First-principles data

a-Ga₄₀O₆₀, oxygen interstitial (Oᵢ) by HSE06 hybrid DFT (remark: this method failed its lab check; a learned potential made the glass) → standard deviation of the thermodynamic transition level ε(+1/0) with respect to the VBM, over sites 0.49 eV, standard deviation of the thermodynamic transition level ε(0/-1) with respect to the VBM, over sites 0.36 eV, standard deviation of the thermodynamic transition level ε(-1/-2) with respect to the VBM, over sites 0.29 eV, standard deviation of the thermodynamic transition level ε(0/-2) with respect to the VBM, over sites 0.32 eV, standard deviation of the thermodynamic transition level ε(+1/-2) with respect to the VBM, over sites 0.29 eV
a-Al₅₀N₅₀, niobium-on-aluminum substitution (Nb_Al) by HSE06 hybrid DFT (remark: this method failed its lab check in oxides; a learned potential made the glass) → standard deviation of the thermodynamic transition level ε(+2/+1) with respect to the VBM, over sites 0.40 eV, standard deviation of the thermodynamic transition level ε(+1/0) with respect to the VBM, over sites 0.12 eV
a-Ti₃₃.₃₃O₆₆.₆₇, tungsten-on-titanium substitution (W_Ti) by HSE06 hybrid DFT (remark: this method failed its lab check; a learned potential made the glass; the carrier often lies away from the defect) → standard deviation of the thermodynamic transition level ε(0/-1) with respect to the VBM, over sites 0.17 eV, standard deviation of the thermodynamic transition level ε(+1/-1) with respect to the VBM, over sites 0.09 eV
amorphous Sc2O3, interstitial C by HSE06 hybrid DFT (remark: this method failed its lab check; a learned potential made the glass; often metastable) → standard deviation of the thermodynamic transition level ε(+1/0) with respect to the VBM, over sites 0.21 eV
amorphous Nb2O5, Hf on Nb's site by HSE06 hybrid DFT (remark: this method failed its lab check; a learned potential made the glass) → standard deviation of the thermodynamic transition level ε(0/-1) with respect to the VBM, over sites 0.27 eV
a-As₄₀Se₆₀, electrons trapped by the film itself by HSE06 hybrid DFT (remark: this method missed its lab check; a learned potential made the glass) → standard deviation of the thermodynamic transition level ε(0/-1) with respect to the VBM, over sites 0.21 eV, standard deviation of the thermodynamic transition level ε(-1/-2) with respect to the VBM, over sites 0.15 eV, standard deviation of the thermodynamic transition level ε(0/-2) with respect to the VBM, over sites 0.12 eV
amorphous In2O3, interstitial Ni by HSE06 hybrid DFT (remark: this method failed its lab check; a learned potential made the glass) → standard deviation of the thermodynamic transition level ε(+3/+2) with respect to the VBM, over sites 0.21 eV
a-Al₂₅Hf₁₂.₅O₆₂.₅, silicon-on-aluminum substitution (Si_Al) by HSE06 hybrid DFT (remark: this method failed its lab check; a learned potential made the glass) → standard deviation of the thermodynamic transition level ε(0/-1) with respect to the VBM, over sites 0.65 eV, standard deviation of the thermodynamic transition level ε(+1/-1) with respect to the VBM, over sites 0.30 eV
amorphous GeO2, interstitial Ag by HSE06 hybrid DFT (remark: this method failed its lab check; a learned potential made the glass) → standard deviation of the thermodynamic transition level ε(+2/+1) with respect to the VBM, over sites 0.21 eV, standard deviation of the thermodynamic transition level ε(+1/0) with respect to the VBM, over sites 0.18 eV, standard deviation of the thermodynamic transition level ε(0/-1) with respect to the VBM, over sites 0.54 eV, standard deviation of the thermodynamic transition level ε(+1/-1) with respect to the VBM, over sites 0.28 eV
a-W₂₅O₇₅, tantalum-on-tungsten substitution (Ta_W) by HSE06 hybrid DFT (remark: this method failed its lab check; a learned potential made the glass; the carrier often lies away from the defect) → standard deviation of the thermodynamic transition level ε(-1/-2) with respect to the VBM, over sites 0.30 eV, standard deviation of the thermodynamic transition level ε(-2/-3) with respect to the VBM, over sites 0.18 eV
a-Na₂₂.₂₂Si₂₂.₂₂O₅₅.₅₆, vanadium-on-silicon substitution by HSE06 hybrid DFT (remark: this method failed its lab check; a learned potential made the glass; HSE06 spreads holes too much in silica; often metastable) → standard deviation of the thermodynamic transition level ε(-1/-2) with respect to the VBM, over sites 0.56 eV
a-Zr₃₃.₃₃O₆₆.₆₇, hydrogen-on-oxygen substitution (H_O) by HSE06 hybrid DFT (remark: this method failed its lab check; a learned potential made the glass) → standard deviation of the thermodynamic transition level ε(+1/0) with respect to the VBM, over sites 0.14 eV, standard deviation of the thermodynamic transition level ε(0/-1) with respect to the VBM, over sites 0.24 eV